Calculated properties

According to DFT (r2SCAN), orthorhombic Sr₃Hf₂O₇ (space group #68) has an enthalpy of formation of -3.53 eV per atom. At the PBEsol+DMFT level, cubic CdPtNiPb (space group #216) shows a theoretical energy gap of 0.00 eV. According to r2SCAN + SOC, tetragonal CoNi (space group #129) has a spin part of the magnetisation of 1.42 T. Measurements on CoNi (Fm-3m) find a saturation moment per atom of 1.2 μB (extrapolated to 0 K and infinite field, magnetic induction). At the r2SCAN+rVV10 level, Sr3GeS4 (space group Pmm2) shows an energy above the convex hull of 87 meV atom⁻¹, a cohesive energy of 4.66 eV per atom and a mass density of 3.72 g/cm3.